Task: estimate the r2SCAN result for Ga1 Nb1 Pt6 (P4/mmm).
Answer: cell volume V (8 atoms) 122.7 Å³ and volume per atom 15.34 Å³

Task: estimate the MACE-MPA-0 (machine-learned potential) result for La2PN (P4/mmm).
Answer: cell volume V 92.84 Å³ and number of atoms in the cell 4

Q: What does r²SCAN+rVV10 give for Sb2 Se1 Te2 (P2₁/m)?
A: The unit cell volume is 321.2 Å³ and the number of atoms in the cell is 10.

Q: What does MS0 give for Ti2MoAlN2 (Imm2)?
A: The cell volume is 144.5 Å³ and the number of formula units Z is 2.

Task: estimate the r²SCAN+rVV10 result for Hf8 Se18 Th1 (R-3m).
Answer: unit cell volume (hexagonal axes, Z = 3) 2120 Å³

Task: estimate the PBEsol result for KSr2SbO (P4/mmm).
Answer: unit cell volume 130.4 Å³ and number of formula units Z 1

Task: estimate the r²SCAN+rVV10 result for As1 Bi1 Fe2 V2 (P-4m2).
Answer: unit cell volume 91.32 Å³, number of atoms in the cell 6 and volume per atom 15.22 Å³

Q: What does HSE06 give for Cd2 La1 O6 Sb1 (R3)?
A: The unit-cell volume (hexagonal axes, Z = 3) is 405.6 Å³ and the volume per atom is 13.52 Å³.

Task: estimate the HSE12 result for hexagonal Pd₂Ge (P-62m).
Answer: cell volume 133.5 Å³ and number of atoms in the cell 9

Task: estimate the HSE06 result for K2Li4SbAs (Pmm2).
Answer: conventional cell volume (8 atoms) 203.2 Å³

Q: What does r2SCAN give for Ru1 Sc3 Si3 (C2/m)?
A: The volume of the unit cell is 488.0 Å³ and the number of formula units Z is 4.

Q: What does r2SCAN give for Fe5AlS8 (F-43m)?
A: The volume of the conventional unit cell (Z = 4) is 997.4 Å³.

Q: What does r2SCAN give for magnetite (Fe₃O₄)?
A: The unit-cell volume is 603.5 Å³ and the number of formula units Z is 8.

Task: estimate the r2SCAN result for Tc3As7 (Im-3m).
Answer: cell volume V 673.2 Å³ and number of formula units Z 4

Task: estimate the r2SCAN result for Pt1 Si1 (P6₃/mmc).
Answer: unit cell volume 63.32 Å³ and number of formula units Z 2

Task: estimate the r²SCAN+rVV10 result for Sb1 Se4 V1 (C2/m).
Answer: unit cell volume 292.3 Å³ and number of atoms in the cell 12